{"formula": "Sr2Mg2Au2Si3Ge", "sg": "C2, #5", "xc": "OFR2", "volume of the unit cell [Å³]": 406.9, "number of formula units Z": 2, "volume per atom [Å³]": 20.35}
{"formula": "C14H14I2N2OZn", "sg": "P-1, #2", "xc": "rVV10", "unit cell volume (Z = 2) [Å³]": 833.2, "volume per atom [Å³]": 12.25}
{"formula": "ScRu2RhB2", "sg": "Cmmm, #65", "xc": "GGA-PBEsol", "volume of the conventional unit cell (12 atoms) [Å³]": 148.4}
{"formula": "Ni3Fe3Se5S3", "sg": "Cm, #8", "xc": "r²SCAN", "unit cell volume [Å³]": 507.9, "number of atoms in the cell": 28, "volume per atom [Å³]": 18.14}
{"formula": "ScSeBr", "sg": "Cmcm, #63", "xc": "HSE06+D3", "volume of the conventional unit cell [Å³]": 323.5, "number of atoms in the cell": 12}
{"formula": "Fe2Mn2Al", "sg": "R-3m", "xc": "HISS", "cell volume (hexagonal axes, 15 atoms) [Å³]": 228.1, "volume per atom [Å³]": 15.21}
{"formula": "Ge2CSe6", "sg": "C222, #21", "xc": "MACE-MPA-0 (machine-learned potential)", "remark": "doubtful: it relaxed to a cell whose proportions differ from the given one's by over 8%", "unit-cell volume [Å³]": 591.8, "number of formula units Z": 2, "volume per atom [Å³]": 32.88}
{"formula": "WMo3S8", "sg": "P-6m2", "xc": "r2SCAN+D3(BJ)", "cell volume [Å³]": 215.0, "number of atoms in the cell": 12}
{"formula": "c-zirconia", "xc": "r²SCAN", "unit cell volume (12 atoms) [Å³]": 131.9, "volume per atom [Å³]": 10.99}
{"formula": "Zr3O2", "sg": "Pmn2_1, #31", "xc": "r²SCAN", "conventional cell volume (Z = 2) [Å³]": 145.0}
{"formula": "MnSnBr6", "sg": "R-3, #148", "xc": "HSE", "volume of the unit cell (hexagonal axes) [Å³]": 707.4, "number of formula units Z": 3, "volume per atom [Å³]": 29.47}
{"formula": "ZrVSi2O7", "sg": "C2, #5", "xc": "r2SCAN+U", "unit cell volume [Å³]": 258.3, "number of atoms in the cell": 22, "volume per atom [Å³]": 11.74}
{"formula": "Pb2CdHg3Se2Te4", "sg": "Cm, #8", "xc": "PET-MAD-S 1.6 (machine-learned potential)", "cell volume [Å³]": 814.7, "number of atoms in the cell": 24, "volume per atom [Å³]": 33.95}
{"formula": "LiHf2Mo", "sg": "Fm-3m", "xc": "r²SCAN", "unit-cell volume [Å³]": 287.2, "number of formula units Z": 4}
{"formula": "lanthanum gallate", "sg": "Pm-3m, #221", "xc": "GGA-PBEsol", "volume of the unit cell (5 atoms) [Å³]": 57.79, "volume per atom [Å³]": 11.56}
{"formula": "InAlPSb", "sg": "R3m", "xc": "GGA-PBE", "unit cell volume (hexagonal axes, 12 atoms) [Å³]": 338.4, "volume per atom [Å³]": 28.20}
{"formula": "alpha-zirconium monosilicide", "sg": "Pnma, #62", "xc": "LDA", "unit cell volume (Z = 4) [Å³]": 135.6}
{"formula": "Mg4Ag5Cd", "sg": "P4/mmm", "xc": "GGA-PBE", "cell volume (10 atoms) [Å³]": 186.9}
{"formula": "W3MoO12", "sg": "Pmmm", "xc": "WC", "cell volume V [Å³]": 221.7, "number of atoms in the cell": 16}
{"formula": "indium monosulfide", "sg": "Pnnm, #58", "xc": "r²SCAN", "unit cell volume [Å³]": 198.7, "number of atoms in the cell": 8}
{"formula": "NiW2O6", "sg": "Pbcn, #60", "xc": "r2SCAN+U", "unit cell volume (36 atoms) [Å³]": 396.7}
{"formula": "Sn3SSeTe", "sg": "P3m1, #156", "xc": "WC", "cell volume V (Z = 1) [Å³]": 160.1}
{"formula": "ThPd2Zn9", "sg": "I4_1/amd, #141", "xc": "r²SCAN", "conventional cell volume [Å³]": 756.5, "number of atoms in the cell": 48, "volume per atom [Å³]": 15.76}
{"formula": "Si5CGe4", "sg": "R3m, #160", "xc": "r²SCAN", "volume of the conventional unit cell (hexagonal axes, Z = 3) [Å³]": 574.4, "volume per atom [Å³]": 19.15}
{"formula": "CdZn3S3Te", "sg": "R3m, #160", "xc": "LDA", "cell volume (hexagonal axes, 24 atoms) [Å³]": 535.5}
{"formula": "Nb2SeS2", "sg": "C2, #5", "xc": "r2SCAN+rVV10", "volume of the conventional unit cell [Å³]": 764.0, "number of formula units Z": 8, "volume per atom [Å³]": 19.10}
{"formula": "TiRhCoAl", "sg": "P4mm, #99", "xc": "MACE-MPA-0 (machine-learned potential)", "unit cell volume [Å³]": 53.52, "number of atoms in the cell": 4}
{"formula": "ZnNi2ZrO5", "sg": "P2_1/c, #14", "xc": "r2SCAN+U", "unit-cell volume (72 atoms) [Å³]": 765.4, "volume per atom [Å³]": 10.63}
{"formula": "Ca3PN", "sg": "Pnma, #62", "xc": "r2SCAN+rVV10", "unit-cell volume (Z = 4) [Å³]": 413.0}
{"formula": "rock salt tantalum carbide", "sg": "Fm-3m, #225", "xc": "GGA-PBE", "unit cell volume (Z = 4) [Å³]": 88.68}
{"formula": "Ca2TbUO6", "sg": "R3, #146", "xc": "r2SCAN+U", "cell volume V (hexagonal axes, Z = 3) [Å³]": 443.1}
{"formula": "InAuO", "sg": "Cmme, #67", "xc": "MACE-MPA-0 (machine-learned potential)", "volume of the conventional unit cell (Z = 4) [Å³]": 258.8}